DFT results

monoclinic Sc2Ti3O9 (Cc) by r2SCAN meta-GGA -> magnetic moment 0.00 μB/formula unit
cubic TlMn7O12 (Im-3) by r2SCAN meta-GGA -> net magnetic moment 26.0 μB/formula unit
tetragonal Mn4Zn (I4/m) by r2SCAN meta-GGA -> total magnetic moment per formula unit 0.00 Bohr magnetons
orthorhombic MnTi7Ta2O20 (Cmmm) by r2SCAN+U -> magnetic moment 0.00 μB per formula unit
Sn2WO5 (C2/m) by r2SCAN meta-GGA -> magnetic moment per formula unit 0.00 μB
tetragonal NdSCl (P4/nmm) by HSE06 hybrid DFT (remark: another spin order may be lower) -> total spin moment 3.0 μB per formula unit
spinel nickel chromite (Fd-3m) by PBE0 (remark: in its own antiferromagnetic order) -> magnetic moment per formula unit 0.00 μB
rhombohedral Li15Ba2Al2 (R-3m) by r2SCAN+rVV10 -> total magnetic moment 0.00 μB/formula unit
tetragonal CaCr2PAs (I4mm) by DFT-LDA (remark: another spin order may be lower) -> net moment 2.46 μB/formula unit
hexagonal Ho3Pt2Al3Si (P-62m) by DFT (PBE) (remark: 4f moments left out) -> magnetic moment 0.00 μB per formula unit
Ba15EuNi16O32 (Pm) by r2SCAN+U (remark: the magnetic order is undecided) -> total spin moment 7.00 μB/formula unit
LiTi2(PO4)3 (R-3c) by r2SCAN meta-GGA -> total moment μ_tot 0.00 μB per formula unit